Calculated properties

At the r2SCAN+U level, MnTiVO₄ (P4₁22, tetragonal) shows a K_0 of 165 GPa. According to PET-OMat-S (machine-learned potential), FeNi₇B₄ (Cmm2, orthorhombic) has a K_0 of 249 GPa. According to r²SCAN, Zr₂Ti₂N₃ (C2/m, monoclinic) has a K_0 of 220 GPa. At the r2SCAN+rVV10 level, Sc₈Co₂Ru (C2/m, monoclinic) shows a K_0 of 87 GPa. According to r2SCAN+rVV10, TlYGeCl₆ (P312, trigonal) has a K_0 of 20 GPa. According to r2SCAN+rVV10, BaSrAuAs (F-43m, cubic) has a K_0 of 45 GPa. At the r²SCAN level, MnCoGe (Ima2, orthorhombic) shows a K_0 of 148 GPa. According to MACE-MPA-0 (machine-learned potential), TiW₂Ga₃ (Cmmm, orthorhombic) has a K_0 of 179 GPa.